Simulation summary

According to DFT (r2SCAN), RbPbPdF6 [Imma] has an electron mass (along c) of 1.3 m_e and an electron mass (along a) of 2.1 m_e.
At the DFT (r2SCAN) level, AlMnZr [#38] shows a calculated band gap of 0.00 eV.
At the Meep, on r²SCAN with the gap of HSE06 level, Li2SiO3 [Cmc21] shows an efficiency of a flat lens's zone at 365 nm of 21.6 %.
At the DFT (r2SCAN) level, BaPtAs₂O₈ [#147] (calculated at 300 K) shows a median free path (heat carriers) of 15 nm, a median speed (heat carriers) of 2.3 km/s and a median lifetime (heat carriers) of 6.2 ps.